Calculated properties

Formula	Space group	Case	Method	Result	measured
C6H14Cl2N2O2Zn	#2	-	DFT-HSE06	theoretical energy band gap 5.85 eV	-
La2HfSe5	#62	T/K = 300	DFT-r2SCAN	50% thermal conductivity accumulation frequency 37 cm^-1; 90% thermal conductivity accumulation frequency 111 cm^-1	-
Rb3V5O14	#157	T/K = 300	DFT-r2SCAN	percentage ratio of third-order to harmonic forces under classical thermal sampling 15	-
Al3O3N	#166	Al-on-N antisite defect, defect formation energy minimized over growth conditions	r²SCAN with HSE06 band edges	formation energy at the VBM for charge state +4 -5.08 eV; formation energy at the VBM for charge state +1 5.84 eV; formation energy at the VBM for charge state 0 10.43 eV; formation energy at the VBM for charge state -1 15.18 eV	-
Mg2GaCr3S8	#166	-	r²SCAN+SOC	magnetic anisotropy energy density -0.10 MJ/m³; anisotropy energy E_ani -0.056 meV per magnetic atom	-
AlB2-type HfB2	#191	-	optB88-vdW	formation energy from the elements -1.01 eV atom⁻¹	formation enthalpy -1.16 eV/atom (298 K)
BaSrPd4	F-43m	-	DFT-r2SCAN	mean Bader charge on barium atoms 1.15 e; mean Bader charge on strontium atoms 1.35 e; mean Bader charge on palladium atoms -0.62 e	-
LiAc2RuO6	C2/m	-	r²SCAN+SOC	magnetic anisotropy energy density 0.14 MJ/m³; anisotropy energy E_ani 0.11 meV per magnetic atom	-